formula, space group, system, method, remark, calculated band gap [eV], measured
MgInBi, Pnma, -, HSE06, -, 0.00, -
ordered MgPt5As1.5P0.5, C2, -, HSEsol, -, 0.00, -
ZnTi6C, R-3, -, r2SCAN, -, 0.00, -
CaCrP2O8, P-3, -, HSE06, -, 1.79, -
NpScSrO6, P-31c, -, HSE06, -, 3.14, -
IrTh3Te2, P4/mmm, -, r2SCAN+rVV10, -, 0.00, -
Mn2NiTe4, C2/m, -, r2SCAN, -, 0.00, -
Al5Ga, P-3m1, -, r2SCAN, -, 0.00, -
Zn2STe, I-42d, -, evGW0@r2SCAN, -, 2.89, ZnS0.5Te0.5 (alloy): band gap = 2.36 eV
CuNiIr, P3m1, in the unit cell of CoNiCu, HSE06, -, 0.00, -
alpha-tin(II) oxide, P4/nmm, "+1.2% shear, axes [001] and [110]", HSE06+D3(BJ), -, 0.34, unstrained SnO (P4/nmm): band gap = 0.7 eV
Mg3BN3, P4/mmm, "+3% biaxial strain in the (001) plane, other dimensions held", TPSS, doubtful: the gap is so narrow that the bands may be crossed or inverted, 0.04, -
Cd3SeF4, Cc, -, HSE06, -, 2.87, -
In2AlGaSe6, P1, at 6 GPa, HSE06, -, 2.00, -
MgZrF6, P4/mmm, P4/mmm order with 33% unlike pairs, HSE06, -, 1.81, -
AlInS3, P21/m, -, HSE06, -, 2.79, -
Pt7Ni5, Pmm2, -, HSE06, -, 0.00, -
Ba2BiBr, R-3m, on the lattice of Ba2BiI, HSE06, -, 1.55, -
Pt5K, P6/mmm, -, r2SCAN, -, 0.00, -
Sn6Hg, Cmcm, -, HSE06, -, 0.34, -
InNiPd2, P4/mmm, -, PBEsol+DMFT, -, 0.00, -
IrNiMg4, P4/mmm, -, r2SCAN, -, 0.00, -
TcVBiO6, P1, -, HSE06, -, 2.16, -
In2Pb3S6, C2/m, -, HSE06, -, 0.99, -
Rb8Na4BiAs3, Imm2, -, PBEsol, -, 0.00, -
AuSrBa4(010), P21/m, d_slab = 8.4 Å, HSE06, -, 0.00, -
C3H5CuN4S, P21/c, -, HSE06, -, 3.79, -
Ag6As2O6SeS, R3, -, HSE06, -, 1.57, -
GST-124, Pbam, -, HSE06, -, 0.34, -
LaCsO2, R-3m, -, r2SCAN, -, 3.04, -
K2NiF4-type Ca2SiO4, I4/mmm, -, r2SCAN, -, 4.88, -
GaNaTe2, P-4m2, in the unit cell of AgGaTe2, B1WC, -, 1.36, -